{"formula": "Ca2Mn2Ni15", "sg": "R-3m", "xc": "DFT-r2SCAN", "plasma frequency [eV]": 3.32, "RMS Fermi velocity [×10⁵ m/s]": 2.34, "electrical resistivity times electron MFP [×10⁻¹⁶ Ω m²]": 15.3, "minimum plasma energy ħω_p [eV]": 3.28, "largest intraband plasma frequency [eV]": 3.38, "ρλ product along the best axis [×10⁻¹⁶ Ω m²]": 14.8}
{"formula": "WPd5Cu4", "sg": "P4/mmm", "xc": "DFT-r2SCAN", "plasma frequency [eV]": 5.32, "RMS Fermi velocity [×10⁵ m/s]": 5.48, "electrical resistivity times electron MFP [×10⁻¹⁶ Ω m²]": 10.5, "minimum plasma energy ħω_p [eV]": 4.28, "largest intraband plasma frequency [eV]": 5.78, "ρλ product along the best axis [×10⁻¹⁶ Ω m²]": 8.73}
{"formula": "Y2Mn4Zn3C3", "sg": "C2/c", "xc": "DFT-r2SCAN", "plasma frequency [eV]": 1.55, "RMS Fermi velocity [×10⁵ m/s]": 1.90, "electrical resistivity times electron MFP [×10⁻¹⁶ Ω m²]": 44.6, "minimum plasma energy ħω_p [eV]": 1.23, "largest intraband plasma frequency [eV]": 1.74, "ρλ product along the best axis [×10⁻¹⁶ Ω m²]": 35.7}
{"formula": "Cu11Al9", "sg": "P2/m", "xc": "DFT-r2SCAN", "plasma frequency [eV]": 6.36, "RMS Fermi velocity [×10⁵ m/s]": 9.90, "electrical resistivity times electron MFP [×10⁻¹⁶ Ω m²]": 12.6, "minimum plasma energy ħω_p [eV]": 5.14, "largest intraband plasma frequency [eV]": 7.48, "ρλ product along the best axis [×10⁻¹⁶ Ω m²]": 9.43}
{"formula": "Ti2Mo4Ge3C3", "sg": "C2/c", "xc": "DFT-r2SCAN", "plasma frequency [eV]": 3.78, "RMS Fermi velocity [×10⁵ m/s]": 3.59, "electrical resistivity times electron MFP [×10⁻¹⁶ Ω m²]": 13.2, "minimum plasma energy ħω_p [eV]": 3.21, "largest intraband plasma frequency [eV]": 4.20, "ρλ product along the best axis [×10⁻¹⁶ Ω m²]": 10.7}
{"formula": "WPt3Zn2", "sg": "P4/mmm", "xc": "DFT-r2SCAN", "plasma frequency [eV]": 5.96, "RMS Fermi velocity [×10⁵ m/s]": 7.06, "electrical resistivity times electron MFP [×10⁻¹⁶ Ω m²]": 10.9, "minimum plasma energy ħω_p [eV]": 5.67, "largest intraband plasma frequency [eV]": 6.09, "ρλ product along the best axis [×10⁻¹⁶ Ω m²]": 10.6}
{"formula": "Al8Ge", "sg": "I4/mmm", "xc": "DFT-r2SCAN", "plasma frequency [eV]": 10.24, "RMS Fermi velocity [×10⁵ m/s]": 13.2, "electrical resistivity times electron MFP [×10⁻¹⁶ Ω m²]": 6.53, "minimum plasma energy ħω_p [eV]": 10.20, "largest intraband plasma frequency [eV]": 10.31, "ρλ product along the best axis [×10⁻¹⁶ Ω m²]": 6.34}
{"formula": "La3InSn6", "sg": "Cmmm", "xc": "DFT-r2SCAN", "plasma frequency [eV]": 3.81, "RMS Fermi velocity [×10⁵ m/s]": 5.63, "electrical resistivity times electron MFP [×10⁻¹⁶ Ω m²]": 21.4, "minimum plasma energy ħω_p [eV]": 2.98, "largest intraband plasma frequency [eV]": 4.28, "ρλ product along the best axis [×10⁻¹⁶ Ω m²]": 17.7}
{"formula": "Ca2Ir2ZnGa3", "sg": "Cm", "xc": "DFT-r2SCAN", "plasma frequency [eV]": 4.33, "RMS Fermi velocity [×10⁵ m/s]": 5.41, "electrical resistivity times electron MFP [×10⁻¹⁶ Ω m²]": 15.5, "minimum plasma energy ħω_p [eV]": 2.01, "largest intraband plasma frequency [eV]": 5.25, "ρλ product along the best axis [×10⁻¹⁶ Ω m²]": 10.1}
{"formula": "YAu2Zn3", "sg": "C2/m", "xc": "DFT-r2SCAN", "plasma frequency [eV]": 4.50, "RMS Fermi velocity [×10⁵ m/s]": 6.24, "electrical resistivity times electron MFP [×10⁻¹⁶ Ω m²]": 16.4, "minimum plasma energy ħω_p [eV]": 3.23, "largest intraband plasma frequency [eV]": 5.99, "ρλ product along the best axis [×10⁻¹⁶ Ω m²]": 9.39}
{"formula": "YMg2Pt9", "sg": "R-3m", "xc": "DFT-r2SCAN", "plasma frequency [eV]": 3.75, "RMS Fermi velocity [×10⁵ m/s]": 3.75, "electrical resistivity times electron MFP [×10⁻¹⁶ Ω m²]": 14.9, "minimum plasma energy ħω_p [eV]": 2.59, "largest intraband plasma frequency [eV]": 4.21, "ρλ product along the best axis [×10⁻¹⁶ Ω m²]": 12.8}